DFT results

Compound & Space group & Theory & Result \\
\hline
rocksalt gallium arsenide & - & GFN1-xTB (tight binding) & unit cell volume (8 atoms) 157.0 Å³ \\
Zr₂CH₂ & P-3m1 & r2SCAN+rVV10 & unit cell volume 53.25 Å³; number of atoms in the cell 5 \\